{"formula": "tetragonal zirconium(IV) oxide", "case": "Li atom occupying a Zr lattice site (Li_{Zr})", "xc": "r2SCAN with HSE06 band edges", "zero-phonon transition energy for electron capture by the q = +2 defect [eV]": 4.15}